GdCd4O10B3 (Cm, No. 8) was studied in r2SCANh, where its unit cell volume equals 430.2 Å³, its number of formula units Z equals 2 and its volume per atom equals 11.95 Å³.
Within r2SCAN, Ti2Ga2Al intermetallic (P4/m, No. 83) is found to have a unit cell volume (10 atoms) of 155.4 Å³.
YPt3Ga2 intermetallic (P6mm, No. 183) was studied in r2SCAN, where its unit cell volume equals 106.3 Å³, its number of atoms in the cell equals 6 and its volume per atom equals 17.71 Å³.
Within PBEsol, D022 Al3Nb (I4/mmm, No. 139) is found to have a unit cell volume of 125.3 Å³ and a number of atoms in the cell of 8.
Sr2CAs2ClBr (Cm, No. 8) was studied in SevenNet-0+D3(BJ) (machine-learned potential) (remark: doubtful: it relaxed to a cell whose proportions differ from the given one's by over 8%), where its unit cell volume equals 374.9 Å³ and its number of formula units Z equals 2.
the rubidium thallium tungsten bromide RbTlWBr6 (P-31c, No. 163) was studied in r2SCAN+U+rVV10, where its unit cell volume equals 661.5 Å³ and its number of formula units Z equals 2.
Within r2SCAN, the lithium cerium zirconium nitride LiCeZrN3 (P2_1/m, No. 11) is found to have a unit cell volume of 166.6 Å³, a number of atoms in the cell of 12 and a volume per atom of 13.88 Å³.
Ca2Ge3O8 (C2/m) was studied in HSEsol, where its unit cell volume (26 atoms) equals 295.1 Å³.
Within MACE-MPA-0 (machine-learned potential), the zirconium boride Zr5B4 (R-3m, No. 166) is found to have a unit cell volume (hexagonal axes, 27 atoms) of 434.0 Å³.
Within MACE-MPA-0 (machine-learned potential), the magnesium cadmium zinc selenide MgCdZnSe3 (P6_3mc, No. 186) is found to have a unit cell volume (Z = 2) of 324.7 Å³ and a volume per atom of 27.06 Å³.
AgCuF6 (R-3) was studied in SevenNet-0+D3(BJ) (machine-learned potential), where its unit cell volume (hexagonal axes, Z = 3) equals 311.2 Å³ and its volume per atom equals 12.97 Å³.
β-Ge3N4 (P63/m) was studied in PET-OMat-S (machine-learned potential), where its unit cell volume equals 177.8 Å³ and its number of atoms in the cell equals 14.
TiNiSi2 (Pmn21) was studied in MACE-MPA-0 (machine-learned potential), where its unit cell volume equals 103.0 Å³, its number of formula units Z equals 2 and its volume per atom equals 12.87 Å³.
Within PET-OMat-S (machine-learned potential), ZnCaSeTe (R3m, No. 160) is found to have a unit cell volume (hexagonal axes, 12 atoms) of 310.1 Å³.
LiAg3 (Pm-3m) was studied in MS-PBEl, where its unit cell volume equals 65.65 Å³ and its number of formula units Z equals 1.
Within MS1, ZrTi2W (P4/mmm) is found to have a unit cell volume (Z = 1) of 72.19 Å³ and a volume per atom of 18.05 Å³.
Within HISS, Hf3Rh intermetallic (Fm-3m, No. 225) is found to have a unit cell volume of 305.0 Å³, a number of atoms in the cell of 16 and a volume per atom of 19.06 Å³.
Sn5As2Te8 (P-3m1, No. 164) was studied in r2SCAN+rVV10, where its unit cell volume (15 atoms) equals 453.6 Å³.
Hg3Se2Te (P3m1, No. 156) was studied in PET-OMat-S (machine-learned potential), where its unit cell volume equals 197.1 Å³ and its number of atoms in the cell equals 6.
ScZrRuZn intermetallic (F-43m, No. 216) was studied in mBEEF, where its unit cell volume equals 281.5 Å³, its number of atoms in the cell equals 16 and its volume per atom equals 17.59 Å³.
half-Heusler BiPdY (F-43m, No. 216) was studied in r2SCAN, where its unit cell volume equals 298.9 Å³ and its number of formula units Z equals 4.
the manganese indium boride Mn2InB2 (Cmmm, No. 65) was studied in r2SCAN, where its unit cell volume equals 103.1 Å³ and its number of atoms in the cell equals 10.
ScCoPtGa (F-43m) was studied in r2SCAN, where its unit cell volume (Z = 4) equals 238.9 Å³ and its volume per atom equals 14.93 Å³.
the indium gallium nitride In3GaN4 (Cm, No. 8) was studied in PBEsol, where its unit cell volume equals 229.3 Å³ and its number of formula units Z equals 2.
Within HSE06, Na2TlPO4 (I-42m) is found to have a unit cell volume of 236.5 Å³ and a number of atoms in the cell of 16.
Within r2SCAN, Ni2Th3B2C3 (I4/mmm, No. 139) is found to have a unit cell volume (Z = 2) of 289.0 Å³ and a volume per atom of 14.45 Å³.
Within PBEsol, Na2Si2O5 (P4/mmm, No. 123) is found to have a unit cell volume of 87.08 Å³, a number of formula units Z of 1 and a volume per atom of 9.675 Å³.
Within LDA, stannite Cu2ZnGeSe4 (I-42m) is found to have a unit cell volume (16 atoms) of 335.1 Å³.
KCl3 (P2/m) was studied in r2SCAN, where its unit cell volume (Z = 1) equals 130.7 Å³ and its volume per atom equals 32.68 Å³.
VN3S2Cl2 (P-1, No. 2) was studied in r2SCAN+rVV10, where its unit cell volume equals 300.8 Å³ and its number of atoms in the cell equals 16.
Within r2SCAN+rVV10, Sr2BiSb2 (Immm) is found to have a unit cell volume of 331.7 Å³ and a number of atoms in the cell of 10.
Within r2SCAN, the iron copper germanide Fe2CuGe (P4/mmm, No. 123) is found to have a unit cell volume (4 atoms) of 49.32 Å³ and a volume per atom of 12.33 Å³.